Simulation summary

- tetragonal LiBGeSe4 (space group I-4): GGA-PBEsol ΔHf -0.43 eV/atom
- tetragonal KTaF6 (space group P4_2/mcm): r2SCAN+rVV10 ΔHf -3.53 eV/atom
- LuIn7P8S32 (space group C2), no spin: r2SCAN+rVV10 ΔHf -0.55 eV/atom
- tetragonal LuYS2 (space group P4/mmm): r²SCAN ΔHf -2.15 eV/atom
- monoclinic HoO(OH): r2SCAN+rVV10 ΔHf -2.95 eV/atom
- triclinic Na2AgI4 (space group P-1): r²SCAN ΔHf -0.88 eV/atom
- ErNbO4 (space group I41/amd): r²SCAN ΔHf -3.36 eV/atom
- tetragonal CoPdAs (space group P4/nmm): r²SCAN ΔHf -0.28 eV/atom
- monoclinic Cs2RbSbO3 (space group P2_1): r²SCAN ΔHf -1.65 eV/atom
- BaAlGeH (space group P3m1): LDA ΔHf -0.62 eV/atom
- beta-ThCl4: r2SCAN+rVV10 ΔHf -2.58 eV/atom; vs experiment: formation enthalpy -1186.2 kJ/mol, or -2.4588 eV/atom (298 K)
- MgHgPb (space group F-43m): r²SCAN ΔHf 0.05 eV/atom
- NdIr3B2 (space group P6/mmm): r²SCAN ΔHf -0.71 eV/atom
- monoclinic AgHg2GaTe4 (space group Cm): HSE06+D3 ΔHf -0.22 eV/atom
- hexagonal CuScTe2 (space group P6_3mc): HSE06 ΔHf -1.00 eV/atom
- tetragonal CsCuCd2Se3 (space group P4_2/mmc): HSE06 ΔHf -0.77 eV/atom
- triclinic ordered CoNiSi0.5Ge1.5 (space group P1), m/n superlattice, m = 2, n = 2: r²SCAN ΔHf -0.25 eV/atom
- rock-salt BaS (space group Fm-3m): r²SCAN ΔHf -2.43 eV/atom; vs experiment: formation enthalpy -464 kJ/mol (298 K)
- cubic InBH4 (space group F-43m): r2SCAN+rVV10 ΔHf 0.03 eV/atom
- rhombohedral Zr2BBr2 (space group R-3m): r2SCAN+rVV10 ΔHf -1.35 eV/atom
- monoclinic NaVWO6 (space group Cc): r²SCAN ΔHf -2.36 eV/atom
- hexagonal Na6MgS4 (space group P6_3mc): r²SCAN ΔHf -1.36 eV/atom
- LiMgPtSn (space group F-43m): PET-OMAD-S (machine-learned potential) ΔHf -0.68 eV/atom
- monoclinic Mn2VO4 (space group Cm): r²SCAN ΔHf -2.21 eV/atom